Computed values

Q: What does r²SCAN give for BeGe (P213)?
A: The conventional cell volume is 108.0 Å³ and the number of formula units Z is 4.

Q: What does GGA-PBEsol give for CoPdNi$_{2}$ (P3m1)?
A: The cell volume V (Z = 1) is 46.66 Å³.

Task: estimate the GGA-PBEsol result for WCoPt$_{2}$ (I4/mmm).
Answer: unit cell volume 110.7 Å³ and number of formula units Z 2

Q: What does HSE give for Cd6S5Se (Pmm2)?
A: The volume of the conventional unit cell (12 atoms) is 313.2 Å³.

Task: estimate the PBE+D3(BJ) result for SrPbSn$_{2}$O$_{6}$ (Pmm2).
Answer: conventional cell volume (Z = 1) 140.4 Å³

Task: estimate the PET-OMAD-S (machine-learned potential) result for In$_{3}$GaP$_{2}$As$_{2}$ (Pmm2).
Answer: unit cell volume (8 atoms) 202.9 Å³

Task: estimate the r²SCAN result for rhombohedral CdZnTi2O6 (R3, no. 146).
Answer: volume of the conventional unit cell (hexagonal axes, 30 atoms) 325.2 Å³

Q: What does r2SCAN+D3(BJ)-ATM give for Cs$_{2}$SnF$_{6}$ (Fm$\bar{3}$m)?
A: The unit cell volume (Z = 4) is 754.8 Å³ and the volume per atom is 20.97 Å³.

Q: What does HSE give for Ti2ZrC (P63/mmc)?
A: The cell volume V is 123.7 Å³ and the number of formula units Z is 2.

Task: estimate the PET-OMAD-S (machine-learned potential) result for K2TaNbO6 (R3).
Answer: conventional cell volume (hexagonal axes, 30 atoms) 452.0 Å³

Task: estimate the GGA-PBEsol result for TiWRuC (P6$_{3}$mc).
Answer: unit cell volume 99.58 Å³, number of atoms in the cell 8 and volume per atom 12.45 Å³

Task: estimate the r²SCAN result for NiGe$_{6}$ (P$\bar{3}$m1).
Answer: unit cell volume 566.2 Å³ and number of formula units Z 4

Q: What does r²SCAN give for TiV$_{2}$Se$_{4}$ (C2/m)?
A: The volume of the conventional unit cell is 277.6 Å³, the number of formula units Z is 2 and the volume per atom is 19.83 Å³.

Q: What does SevenNet-0 (machine-learned potential) give for HfZrTi$_{2}$O$_{8}$ (P2)?
A: The cell volume (12 atoms) is 157.9 Å³ and the volume per atom is 13.16 Å³.

Q: What does GGA-PBEsol give for Zr$_{6}$CN$_{2}$ (P$\bar{3}$1m)?
A: The unit cell volume is 145.9 Å³ and the number of formula units Z is 1.

Task: estimate the AM05 result for NiSn (Pmmn).
Answer: unit cell volume 64.63 Å³ and number of formula units Z 2